First-principles data

Compound & Space group & Method & Energy of formation [eV per atom] \\
\hline
Ca1 Ir1 Rh3 Sr1 & R3m, #160 & r²SCAN & -0.4 \\
Pt5 Rh1 & C2/m, #12 & HSE & 0.0 \\
La2 N2 Se2 Ti1 & I4/mmm, #139 & PET-OMat-S+D3(BJ) (machine-learned potential) & -1.9 \\
Mn5 Te8 & P-3m1, #164 & r²SCAN+rVV10 & -0.4 \\
Hf1 Mn1 Se3 & Ama2, #40 & r²SCAN+rVV10 & -1.2 \\
Cs4 Pa3 Pu1 S12 & Im-3m, #229 & r²SCAN+rVV10 & -1.7 \\
La1 Mg1 O6 Ru1 Sr1 & Pc, #7 & r²SCAN & -2.7 \\
Ag1 Ba1 Cu1 & P-6m2, #187 & r²SCAN & -0.1 \\